First-principles data

When SrAsH (P21/m) is calculated with DFT (PBEsol), the conventional cell volume is 128.7 Å³ and the number of formula units Z is 2.

When Al2Ag2SSe3 (C2) is calculated with PET-OMAD-S (machine-learned potential), the conventional cell volume is 369.4 Å³ and the number of atoms in the cell is 16.

When Na (sodium) (P63/mmc) is calculated with PET-OMAD-S (machine-learned potential), the conventional cell volume is 72.84 Å³ and the number of atoms in the cell is 2.

We ran PET-OMat-S (machine-learned potential) on the Au-Ag-In compound AuAg2In3 (Amm2) and found that its conventional cell volume (12 atoms) is 256.6 Å³ and its volume per atom is 21.39 Å³.

When iron gallium germanide (FeGaGe) (Fddd) is calculated with r2SCAN meta-GGA, the conventional cell volume is 699.8 Å³ and the number of formula units Z is 16.

We ran vdW-DF3-opt2 on Nb5MoRu4 (P4/mmm) and found that its conventional cell volume is 158.5 Å³ and its number of formula units Z is 1.

When CdZrO3 (cadmium zirconate) (Pnma) is calculated with PET-OMAD-S (machine-learned potential), the conventional cell volume is 249.8 Å³ and the number of formula units Z is 4.

We ran DFT-LDA on InGaNSb (R3m) and found that its conventional cell volume (hexagonal axes, Z = 3) is 230.3 Å³.

When the Ce-Tl compound CeTl (Pmmm) is calculated with r2SCAN meta-GGA, the conventional cell volume (Z = 1) is 57.90 Å³.

We ran DFT (PBEsol) on cubic dicalcium silicide and found that its conventional cell volume (12 atoms) is 356.4 Å³.

When Pb3ZnNb2O9 (lead zinc niobate) (Cm) is calculated with r2SCAN meta-GGA, the conventional cell volume (Z = 2) is 409.5 Å³.

We ran r2SCAN meta-GGA on hcp Ni (P63/mmc) and found that its conventional cell volume (2 atoms) is 21.09 Å³ and its volume per atom is 10.55 Å³.

We ran r2SCAN meta-GGA on AlB2-type scandium diboride and found that its conventional cell volume (Z = 1) is 30.15 Å³.

When cobalt nickel silicide (Co4NiSi10) (C2/m) is calculated with PET-OMat-S (machine-learned potential), the conventional cell volume (30 atoms) is 385.2 Å³ and the volume per atom is 12.84 Å³.

When CsSCN (cesium thiocyanate) (Pnma) is calculated with r²SCAN+D4, the conventional cell volume (Z = 4) is 418.6 Å³.

We ran r2SCAN meta-GGA on Zn7MgS4Se4 (P3m1) and found that its conventional cell volume (16 atoms) is 344.2 Å³.

When titanium beryllium carbide (Ti2Be2C3) (P-3m1) is calculated with r2SCAN meta-GGA, the conventional cell volume (21 atoms) is 182.7 Å³.

We ran DFT (PBEsol) on BiInO3 (bismuth indate) (Pna21) and found that its conventional cell volume (Z = 4) is 279.7 Å³.

When α-PbF2 (Pnma) is calculated with DFT (PBEsol), the conventional cell volume is 188.5 Å³ and the number of atoms in the cell is 12.

We ran r2SCAN meta-GGA on calcium aluminum silicide (CaAlSi) (I41md) and found that its conventional cell volume (Z = 4) is 263.8 Å³ and its volume per atom is 21.98 Å³.

When AgCuIn2S4 (I-42m) is calculated with DFT (PBEsol), the conventional cell volume (16 atoms) is 355.5 Å³ and the volume per atom is 22.22 Å³.

When InSbSnS (R3m) is calculated with r2SCAN meta-GGA, the conventional cell volume (hexagonal axes, 12 atoms) is 370.7 Å³.

When lead zinc selenide (Pb5ZnSe6) (C2/m) is calculated with DFT (PBEsol), the conventional cell volume is 641.2 Å³, the number of formula units Z is 2 and the volume per atom is 26.72 Å³.

When the Fe-Ir-Ga compound Fe4Ir3Ga (R-3m) is calculated with r2SCAN meta-GGA, the conventional cell volume (hexagonal axes) is 319.0 Å³ and the number of formula units Z is 3.

When Sn2SSe (P4/mmm) is calculated with DFT (PBE), the conventional cell volume is 105.5 Å³ and the number of formula units Z is 1.

We ran PET-MAD-S 1.6 (machine-learned potential) on Zn2Hg2S3Te (R3m) and found that its conventional cell volume (hexagonal axes, 24 atoms) is 593.2 Å³.

When calcium cobalt carbide (CaCoC) (P21/c) is calculated with r2SCAN meta-GGA, the conventional cell volume (12 atoms) is 171.7 Å³.

When Ta (tantalum) (Im-3m) is calculated with MS2, the conventional cell volume is 35.22 Å³, the number of atoms in the cell is 2 and the volume per atom is 17.61 Å³.

We ran AM05 on AgCu5Sn6 (P-3m1) and found that its conventional cell volume is 227.4 Å³ and its number of formula units Z is 1.

When Sc4Ge2O (I4/mmm) is calculated with r²SCAN+rVV10, the conventional cell volume is 251.3 Å³ and the number of atoms in the cell is 14.

When lanthanum ruthenium copper boride (LaRuCuB2) (I-4m2) is calculated with vdW-DF, the conventional cell volume is 153.2 Å³ and the number of atoms in the cell is 10.

When TaZrV2N4 (Pmm2) is calculated with HSE12s, the conventional cell volume (8 atoms) is 79.19 Å³.